Calculated properties

Within r²SCAN, orthorhombic B2 Ge1 Sc2 (Cmmm, orthorhombic) is found to have a volume of the conventional unit cell of 131.6 Å³ and a number of formula units Z of 2.
monoclinic Co1 Se4 Sr2 (P21/c, monoclinic) was studied in r²SCAN, where its volume of the conventional unit cell equals 1446 Å³ and its number of atoms in the cell equals 56.